formula	symmetry	case	theory	remark	result
BaMg₂In₃	P6₃/mmc	-	r2SCAN meta-GGA	-	Bader partial charge averaged over Ba sites 1.19 e; Bader partial charge averaged over Mg sites 1.29 e; Bader partial charge averaged over In sites -1.26 e
cubic spinel CoFe₂O₄	-	600 K	r2SCAN+U	-	third-order force as a percentage of the second-order force for classical thermal displacements 23; percentage contribution of four-phonon processes to the scattering of heat-carrying phonons 9; percentage of κ_lat carried by phonon coherences 7
GaAl₂BP₄	Pmm2	under an applied pressure of 1.5 GPa	PBEsol+D3(BJ)	-	mean atomic volume 17 Å^3/atom
TaPd9Zn2	P4/mmm	-	r2SCAN meta-GGA	-	interband contribution to ε2 at 3 eV 14; interband contribution to ε2 at 5 eV 5.9
Ca₂CuZn₄Ge₃	P4̄m2	-	r2SCAN+SOC	-	electronic density of states near the Fermi level (within about 0.4 eV) 0.245 states/eV per atom
RbLi₂AsCl₆	R3̄	-	TPSSh	-	calculated band-gap energy 4.4 eV
TaMnIrGa	F4̄3m	-	r2SCAN meta-GGA	-	4s-projected electron count per Ga site in the occupied bands 1.1; mean energy of the filled gallium 4s states measured from the valence band edge -8.38 eV; 4p-projected electron count per Ga site in the occupied bands 2.5; mean energy of the filled gallium 4p states measured from the valence band edge -4.54 eV
Sr₂Ni₄BiSb₃	P4̄m2	-	r2SCAN meta-GGA	-	5s-projected electron count per Sb site in the occupied bands 1.7; normalized first moment of the occupied Sb 5s projected density of states about EF -9.86 eV; 5p-projected electron count per Sb site in the occupied bands 4.0; normalized first moment of the occupied Sb 5p projected density of states about EF -3.40 eV
Rb₂Er₂PaS₆	C2/m	-	r2SCAN+rVV10	-	electron DOS effective mass 1.8 m0; conduction-band effective DOS at 300 K 5.9e+19 per cm³; E(next same-spin CB) − E(lowest CB) 0.05 eV; energy of the opposite-spin conduction band minimum above the CBM 0.11 eV; valence band DOS mass 11 m0; effective density of states for holes at T = 300 K 9.7e+20 per cm³
BaLaCuTeS₂	Cmcm	-	HSE06 with spin–orbit coupling	-	intrinsic carrier density at 900 K 4e+15 per cm³
Bi2InO4Cl	P4/mmm	-	r2SCAN meta-GGA	-	electric field gradient (EFG) Vzz at bismuth nuclei -29.1 ×10²¹ V/m²; Bi quadrupolar asymmetry parameter ηQ 0.00; magnitude of the Bi quadrupole coupling constant 297 MHz; Bi NQR frequency ν_NQR (highest line) 49.5 MHz; electric field gradient (EFG) Vzz at indium nuclei -0.71 ×10²¹ V/m²; In quadrupolar asymmetry parameter ηQ 0.00
MgZn₄S₅	P3m1	native zinc interstitial (Znᵢ), optimal growth conditions for forming the defect	r2SCAN with HSE06 band edges	further charges may be stable	defect formation energy ΔHD,q (q = +1, EF = EV) 0.81 eV; defect formation energy ΔHD,q (q = 0, EF = EV) 2.84 eV
MoAl₅	P6₃22	-	r2SCAN meta-GGA	-	phonon energy at which the cumulative resistivity at 77 K reaches 50% of its total 23 meV
Bi(SO₄)F	C2/m	free carriers (electrons)	HSE06 with spin–orbit coupling	-	maximum S²σ/τ at 300 K 9.7 ×10¹⁰ W/(m K² s); maximum S²σ/τ at 600 K 21 ×10¹⁰ W/(m K² s); maximum S²σ/τ at 900 K 32 ×10¹⁰ W/(m K² s)
Rb₂Ba₂ZrSb₂Te₂	C2/c	-	r2SCAN meta-GGA	-	mean atomic volume 47 Å^3/atom
V3PtBe8	P3m1	-	r2SCAN meta-GGA	-	unscreened plasma frequency 1.51 eV; √⟨v_F²⟩ 1.55 ×10⁵ m/s; ρ0λ product 37.1 ×10⁻¹⁶ Ω m²; minimum plasma energy ħω_p 1.44 eV; largest principal plasma frequency 1.55 eV; ρλ product along the best axis 36.9 ×10⁻¹⁶ Ω m²
InSiTe₃	C2/m	-	HSE06 with spin–orbit coupling	-	undoped thermopower S at 600 K with relaxation time inversely proportional to the DOS 372 μV K⁻¹; undoped thermopower S at 900 K with relaxation time inversely proportional to the DOS 108 μV K⁻¹
WGa₄	Im3̄m	(110) surface, slab: large	RPBE	-	RPBE adsorption energy of H -0.25 eV
AuGaTe₂	Ibam	freestanding sheet, 1L	PET-OMAD-S+D3(BJ) (machine-learned potential)	-	cleaving energy 0.8 J m-2
Ba₃WO₆	P1̄	free carriers (electrons)	r2SCAN with spin–orbit coupling	-	absolute Seebeck coefficient S(T = 900 K) at doping level N = 1e+18 cm⁻³ -715 μV K⁻¹; absolute Seebeck coefficient S(T = 900 K) at doping level N = 1e+19 cm⁻³ -517 μV K⁻¹; absolute Seebeck coefficient S(T = 900 K) at doping level N = 1e+20 cm⁻³ -321 μV K⁻¹; absolute Seebeck coefficient S(T = 900 K) at doping level N = 1e+21 cm⁻³ -138 μV K⁻¹
RaLaCo₂O₅	C2/m	-	r2SCAN+U	-	effective electron mass in the b direction 1.0 m0; electron eff. mass (10° off the (100) normal) 2.2 m0; effective mass mn* for electrons 10° away from the c axis 3.6 m0
Y₂NbCo₂	Immm	-	r2SCAN meta-GGA	-	electric field gradient (EFG) Vzz at cobalt nuclei 0.57 ×10²¹ V/m²; Co quadrupolar asymmetry parameter ηQ 0.70; magnitude of the Co quadrupole coupling constant 5.77 MHz; Co NQR frequency ν_NQR (highest line) 1.17 MHz
Bi₄As₃Se	Pm	-	r2SCAN+rVV10	-	interband contribution to ε2 at 0.5 eV 70; interband contribution to ε2 at 0.75 eV 45; interband contribution to ε2 at 1 eV 38; interband contribution to ε2 at 1.25 eV 45; interband contribution to ε2 at 1.5 eV 58; interband contribution to ε2 at 2 eV 48
Y₂Sc₆Zr	P6/mmm	-	r2SCAN meta-GGA	-	DOS at the Fermi level 1.28 per eV per atom